Computed values

r2SCAN+rVV10 gives defect stannite cadmium indium telluride a unit cell volume (14 atoms) of 491.7 Å³.